DFT results

crystal  space group  functional  result
Sc6Rh2Al  Immm  r²SCAN  conventional cell volume 744.1 Å³; number of formula units Z 4
HfPtSi  Pnma  LDA  cell volume V 185.8 Å³; number of atoms in the cell 12
ScCrO4  I41/amd  PBEsol  volume of the conventional unit cell (24 atoms) 274.8 Å³
HfOS  P4/nmm  r²SCAN  unit cell volume 80.94 Å³; number of formula units Z 2; volume per atom 13.49 Å³